DFT (r2SCAN) run on alpha-distrontium divanadate finished: unit cell volume = 639.8 Å³, number of atoms in the cell = 44
DFT (r2SCAN) run on HgZnSeTe (space group R3m) finished: cell volume (hexagonal axes) = 346.2 Å³, number of atoms in the cell = 12
r2SCAN+rVV10 run on Rb2SiAs2 (space group Ibam) finished: unit-cell volume = 633.2 Å³, number of atoms in the cell = 20, volume per atom = 31.66 Å³
DFT-PBE run on Mg2Hg2SeTe3 (space group Pmm2) finished: volume of the conventional unit cell (8 atoms) = 270.1 Å³
r2SCAN+SOC run on K3LuV2O8 (space group P-3m1) finished: volume of the unit cell = 222.9 Å³, number of formula units Z = 1, volume per atom = 15.92 Å³
r2SCAN+rVV10 run on Dy2O2IBr (space group P4mm) finished: unit cell volume = 130.9 Å³, number of formula units Z = 1
r2SCAN+SOC run on Sr2SnAgN (space group P4/mmm) finished: cell volume V = 124.0 Å³, number of atoms in the cell = 5, volume per atom = 24.81 Å³
PBE+U run on RbAgCrO3 (space group Pnma) finished: volume of the unit cell (Z = 4) = 381.1 Å³
hybrid DFT (HSE06) run on Ti3Pt2CoAl3 (space group P-62m) finished: cell volume (Z = 1) = 134.2 Å³
r2SCAN+U run on Mn5V4O12 (space group C2/c) finished: volume of the unit cell = 935.8 Å³, number of formula units Z = 4
DFT (r2SCAN) run on Ni2AlSi3 (space group P-3m1) finished: conventional cell volume = 175.8 Å³, number of atoms in the cell = 12
DFT (r2SCAN) run on AlMo5 (space group Cmmm) finished: cell volume V (12 atoms) = 185.5 Å³
N12 run on Na2BaSrSb2 (space group P-4m2) finished: unit cell volume = 230.4 Å³, number of formula units Z = 1
PET-OMAD-S (machine-learned potential) run on Ru7In3 (space group C2/m) finished: volume of the unit cell (20 atoms) = 303.9 Å³
DFT (r2SCAN) run on Ge3Sn5 (space group I-42m) finished: unit cell volume = 485.3 Å³, number of atoms in the cell = 16
DFT-PBEsol run on SiGe2C (space group P-4m2) finished: unit cell volume = 65.62 Å³, number of formula units Z = 1
GFN1-xTB (tight binding) run on NbWMo2S8 (space group P3m1) finished: cell volume = 205.8 Å³, number of formula units Z = 1
DFT (r2SCAN) run on Mg4ReN5 (space group I4) finished: unit cell volume (20 atoms) = 204.6 Å³
r2SCAN+rVV10 run on lithium astatide (space group P63mc) finished: conventional cell volume = 141.6 Å³, number of atoms in the cell = 4, volume per atom = 35.40 Å³
r2SCAN+rVV10 run on tantalum(III) nitride (space group P63mc) finished: cell volume V (Z = 2) = 51.76 Å³, volume per atom = 12.94 Å³
vdW-DF-cx run on Cu3PO4F3 (space group R3) finished: unit cell volume (hexagonal axes) = 460.9 Å³, number of atoms in the cell = 33
DFT (r2SCAN) run on TbNi2P2 (space group I4/mmm) finished: volume of the unit cell (Z = 2) = 139.5 Å³
hybrid DFT (HSE06) run on Zr2MoCu (space group Fm-3m) finished: unit cell volume (16 atoms) = 286.3 Å³
PET-OMAD-S (machine-learned potential) run on HfZr2Pt3Sn3 (space group Amm2) finished: conventional cell volume (18 atoms) = 348.0 Å³
rVV10 run on MnRu2PdCo2 (space group P4mm) (remark: not the ground state) finished: cell volume (6 atoms) = 78.84 Å³
hybrid DFT (HSE06) run on Hg3PbSe4 (space group P-43m) finished: cell volume (Z = 1) = 255.8 Å³
hybrid DFT (HSE06) run on hexagonal InGaO3 finished: conventional cell volume (10 atoms) = 114.8 Å³
r2SCAN+rVV10 run on Y6PdI10 (space group P-1) finished: volume of the conventional unit cell (Z = 1) = 625.3 Å³
DFT (r2SCAN) run on Mg3AuZn (space group Imma) finished: cell volume = 803.2 Å³, number of atoms in the cell = 40, volume per atom = 20.08 Å³
r2SCAN+D3(BJ)-ATM run on Cu3NbSe2S2 (space group Cmm2) finished: volume of the conventional unit cell = 338.4 Å³, number of formula units Z = 2
DFT (r2SCAN) run on SrAg2SiS4 (space group I222) finished: volume of the unit cell = 352.0 Å³, number of atoms in the cell = 16
DFT-PBEsol run on Y3RhIn2Al3 (space group P-62m) finished: volume of the unit cell = 191.3 Å³, number of atoms in the cell = 9